Chevrel-phase TlMo<sub>6</sub>Se<sub>8</sub>
functional: DFT-r2SCAN
cell volume V (hexagonal axes, Z = 3): 1001 Å³

TiMoTe<sub>4</sub> (No. 11)
functional: DFT (LDA)
cell volume V: 299.4 Å³
number of formula units Z: 2

Ta<sub>4</sub>Cu<sub>3</sub> (No. 191)
functional: DFT-r2SCAN
cell volume V: 106.0 Å³
number of atoms in the cell: 7

Hf<sub>4</sub>ZrS<sub>5</sub>Se<sub>5</sub> (No. 156)
functional: rVV10
cell volume V: 364.3 Å³
number of atoms in the cell: 15

Ca3Hg2As3P (Cm)
functional: DFT-PBEsol
cell volume V (Z = 2): 409.5 Å³

barium disulfide (BaS<sub>2</sub>) (No. 15)
functional: DFT-PBE
cell volume V: 361.9 Å³
number of atoms in the cell: 12
volume per atom: 30.16 Å³

Tl2Hf3Se4Br6 (P-3)
functional: r²SCAN+rVV10
cell volume V: 1753 Å³
number of formula units Z: 4
volume per atom: 29.21 Å³

tungsten triselenide (WSe<sub>3</sub>) (No. 221)
functional: r²SCAN+SOC
cell volume V: 119.2 Å³
number of atoms in the cell: 4

CuInBr<sub>4</sub> (No. 82)
functional: DFT-PBE
cell volume V (Z = 2): 440.2 Å³
volume per atom: 36.68 Å³

Sc<sub>4</sub>AuAg<sub>2</sub>In (No. 166)
functional: DFT-PBEsol
cell volume V (hexagonal axes): 475.3 Å³
number of atoms in the cell: 24

InAl<sub>3</sub>P<sub>4</sub> (No. 215)
functional: DFT-r2SCAN
cell volume V: 173.8 Å³
number of formula units Z: 1

beta-niobium monohydride
functional: DFT-r2SCAN
cell volume V: 83.04 Å³
number of formula units Z: 4
volume per atom: 10.38 Å³

CoPd<sub>5</sub>Te (No. 123)
functional: DFT-r2SCAN
cell volume V: 116.1 Å³
number of formula units Z: 1

Hf<sub>2</sub>ZrTa<sub>3</sub>N<sub>6</sub> (No. 189)
functional: PET-OMAD-S (machine-learned potential)
cell volume V: 130.9 Å³
number of formula units Z: 1

HgPdF<sub>4</sub> (No. 14)
functional: DFT-r2SCAN
cell volume V (Z = 2): 167.2 Å³

SbVSe<sub>4</sub> (No. 194)
functional: PBE+D3(BJ)
cell volume V: 264.6 Å³
number of formula units Z: 2

VHfTaO<sub>6</sub> (No. 102)
functional: CHGNet 0.3.0 (machine-learned potential)
cell volume V (Z = 2): 214.4 Å³

CsTlAg<sub>2</sub>I<sub>4</sub> (No. 124)
functional: r²SCAN+rVV10
cell volume V (16 atoms): 569.6 Å³

MgEr<sub>2</sub>Ni<sub>2</sub> (No. 127)
functional: DFT-PBE
cell volume V (10 atoms): 195.9 Å³

Sn<sub>3</sub>Ge (No. 51)
functional: DFT-r2SCAN
cell volume V: 256.6 Å³
number of formula units Z: 2
volume per atom: 32.07 Å³

Sr<sub>2</sub>IrAgC (No. 123)
functional: DFT-r2SCAN
cell volume V (5 atoms): 117.1 Å³

B2 HfCo (Pm-3m)
functional: DFT-PBE
cell volume V (Z = 1): 31.92 Å³
volume per atom: 15.96 Å³

magnesium metavanadate (MgV<sub>2</sub>O<sub>6</sub>) (No. 12)
functional: CHGNet 0.3.0 (machine-learned potential)
cell volume V (Z = 2): 249.8 Å³
volume per atom: 13.88 Å³

MgAlIn<sub>2</sub> (No. 119)
functional: DFT-PBEsol
cell volume V (Z = 2): 174.4 Å³
volume per atom: 21.80 Å³

Cu<sub>3</sub>Al<sub>2</sub> (No. 166)
functional: EAM (force field)
cell volume V (hexagonal axes): 196.4 Å³
number of atoms in the cell: 15
volume per atom: 13.09 Å³

Rb<sub>2</sub>CdSnCl<sub>6</sub> (No. 148)
functional: r²SCAN+rVV10
cell volume V (hexagonal axes, Z = 3): 890.7 Å³
volume per atom: 29.69 Å³

Ba<sub>2</sub>SrCaCd (No. 123)
functional: vdW-DF-cx
cell volume V (5 atoms): 243.3 Å³

Ca<sub>2</sub>Rh<sub>4</sub>IrB<sub>4</sub> (No. 69)
functional: DFT-r2SCAN
cell volume V: 599.3 Å³
number of formula units Z: 4

C15 MgZn2 (Fd-3m)
functional: DFT-r2SCAN
cell volume V: 385.2 Å³
number of atoms in the cell: 24

CaAlO<sub>2</sub> (No. 2)
functional: DFT-r2SCAN
cell volume V (56 atoms): 728.6 Å³
volume per atom: 13.01 Å³

SrCuNiAs<sub>2</sub> (No. 119)
functional: DFT-PBEsol
cell volume V (Z = 2): 176.9 Å³

Ba2Cr2N5 (C2/c)
functional: DFT-r2SCAN
cell volume V (36 atoms): 573.8 Å³